DFT results

r2SCAN meta-GGA run on orthorhombic As2Yb (space group No. 63) finished: volume of the conventional unit cell (12 atoms) = 252.4 Å³, volume per atom = 21.03 Å³
DFT (PBE) run on CaTiSiO5 (space group C2/c) finished: unit cell volume (Z = 4) = 379.2 Å³
DFT (PBE) run on cubic BaCaNbO6Y (space group No. 216) finished: cell volume V (40 atoms) = 598.0 Å³
DFT (PBEsol) run on hexagonal HfRe2 (space group No. 194) finished: volume of the unit cell = 202.4 Å³, number of atoms in the cell = 12
CHGNet 0.3.0+D3(BJ) (machine-learned potential) run on rhombohedral BaO3Ti (space group No. 160) finished: unit cell volume (hexagonal axes) = 196.8 Å³, number of atoms in the cell = 15
r2SCAN meta-GGA run on Sr2Mg3O5 (space group Cmcm) finished: volume of the unit cell = 518.4 Å³, number of formula units Z = 4
SevenNet-0 (machine-learned potential) run on monoclinic Al2N4ScY (space group No. 8) finished: unit-cell volume (Z = 2) = 178.7 Å³
r²SCAN+D3(BJ) run on rhombohedral AlBiSe3 (space group No. 160) finished: cell volume V (hexagonal axes, 15 atoms) = 372.7 Å³
r2SCAN meta-GGA run on PbCd5Te6 (space group R3) finished: conventional cell volume (hexagonal axes, 36 atoms) = 1335 Å³
r²SCAN+U run on tetragonal Cs4F11Ni2Rb3 (space group No. 139) finished: volume of the unit cell = 791.6 Å³, number of atoms in the cell = 40
MACE-MPA-0 (machine-learned potential) run on orthorhombic InTaV (space group No. 74) finished: cell volume (Z = 4) = 211.6 Å³
HSE06 hybrid DFT run on B1 NZr finished: unit cell volume = 94.92 Å³, number of atoms in the cell = 8, volume per atom = 11.87 Å³
PET-MAD-S 1.6 (machine-learned potential) run on triclinic Al2GaIn3N6 (space group No. 1) finished: unit-cell volume = 310.6 Å³, number of formula units Z = 2, volume per atom = 12.94 Å³
PET-OMAD-S+D3(BJ) (machine-learned potential) run on hexagonal InS (space group No. 194) finished: cell volume (Z = 4) = 197.6 Å³
r²SCAN+rVV10 run on orthorhombic Al3La2Pd4 (space group No. 64) finished: unit cell volume (36 atoms) = 685.8 Å³
PET-MAD-S 1.6+D3(BJ) (machine-learned potential) run on rhombohedral Al2Br6Ra (space group No. 146) finished: volume of the conventional unit cell (hexagonal axes) = 956.1 Å³, number of formula units Z = 3
r²SCAN+rVV10 run on orthorhombic Cs5F2NbS4 (space group No. 38) finished: unit cell volume = 856.8 Å³, number of atoms in the cell = 24, volume per atom = 35.70 Å³
r²SCAN+rVV10 run on NiAuSn2Bi4 (space group Pmn21) finished: unit-cell volume = 418.7 Å³, number of formula units Z = 2
r2SCAN meta-GGA run on monoclinic AuGa3O6 (space group No. 10) finished: unit-cell volume (10 atoms) = 123.5 Å³
WC run on 3R-CuLaO2 finished: volume of the unit cell (hexagonal axes, 12 atoms) = 212.4 Å³
DFT (PBE) run on GeSi2 (space group C2/m) finished: unit cell volume = 258.4 Å³, number of atoms in the cell = 12
rev-vdW-DF2 run on cubic GeH6Sr (space group No. 225) finished: cell volume V (Z = 4) = 531.7 Å³
rev-vdW-DF2 run on trigonal In2Mg2S5 (space group No. 164) finished: unit cell volume (Z = 1) = 202.5 Å³
r2SCAN meta-GGA run on monoclinic Mo3W5 (space group No. 3) finished: unit cell volume = 127.0 Å³, number of formula units Z = 1, volume per atom = 15.87 Å³